First-principles data

mBEEF predicts that chalcopyrite CdSnAs2 (space group I-42d) has a volume of the conventional unit cell (16 atoms) of 457.1 Å³. PBEsol gives LuAl3O6 (space group R3) a volume of the conventional unit cell (hexagonal axes, Z = 3) of 284.5 Å³. r²SCAN predicts that Ba₂Pt₃ (space group Cmce, #64) has a volume of the conventional unit cell (Z = 4) of 504.8 Å³. MACE-MPA-0 (machine-learned potential) predicts that Na₄RuIrO₆ (space group C2, #5) has a volume of the conventional unit cell of 283.4 Å³ and a number of formula units Z of 2.